Computed values

1. RhSe6Cl3 (R-3c): r²SCAN+rVV10 energy above the convex hull 0.0 meV atom⁻¹, cohesive energy 3.00 eV per atom, ρ 4.83 g/cm3
2. ordered Rb0.5Li0.5I (No. 71): r²SCAN electron band mass 0.35 m₀
3. GaAl2N3 (No. 8), conduction electrons: r²SCAN + spin-orbit coupling S at carrier concentration 1e+18 cm⁻³ and T = 300 K -328 uV/K, S at carrier concentration 1e+19 cm⁻³ and T = 300 K -148 uV/K, S at carrier concentration 1e+20 cm⁻³ and T = 300 K -40 uV/K
4. Rb2K2HgBi2 (No. 166): r²SCAN+rVV10 6s-projected electron count per Bi site in the occupied bands 1.8, occupied Bi 6s band centre relative to the VBM -9.78 eV, 6p-projected electron count per Bi site in the occupied bands 4.5, occupied Bi 6p band centre relative to the VBM -0.72 eV
5. Hf2WAl3 (R-3m): HISS min. optical phonon freq. at Γ (imag. as negative) 113.8 cm⁻¹
6. Ba2AuO2Br (No. 166): vdW-DF2 calculated minimum direct band gap 2.450 eV
7. GdScS3 (No. 62): r²SCAN (remark: without LO-TO splitting) highest optical phonon frequency at Γ 358 cm⁻¹
8. yttrium aluminum garnet (Y3Al5O12), nitrogen incorporated on the oxygen sublattice: r²SCAN with HSE06 band edges zero-phonon line energy E_ZPL for capture of an electron by the defect with charge 0 3.40 eV, E_rel (e⁻ capture at q = 0) 1.26 eV, average phonon energy for electron capture in charge state 0 67 meV, lower bound on the HR factor for electron capture at charge 0 18.7, classical barrier for nonradiative electron capture in the 0 charge state 0.91 eV, emission maximum assuming radiative electron capture by a center of charge 0 2.15 eV
9. V3Mn2Rh (No. 123): r²SCAN + spin-orbit coupling orbital moment of Rh for a-axis magnetisation 0.031 μ_B
10. Mg9InBi2(001) (No. 123), outermost layer 2 Mg, subsurface MgBi and, on the other side, outermost layer MgBi, subsurface 2 Mg: r²SCAN surface energy averaged over both terminations 0.58 J/m^2, average of the principal surface stresses (mean of both faces, tension positive) 1.9 N/m
11. Li2InGaSe4 (No. 121): PET-OMAD-S (machine-learned potential) B0 16 GPa
12. RaLaCo2O5 (No. 12): r²SCAN+U electron effective mass for density of states calculations 1.8 m₀, electron effective density of states (Nc) at 300 K 6e+19 cm⁻³, energy of the next same-spin conduction band above the lowest conduction band 0.05 eV, energy separation to the opposite-spin conduction band minimum 1.17 eV, hole effective mass 6.0 m₀, hole DOS effective mass 5.4 m₀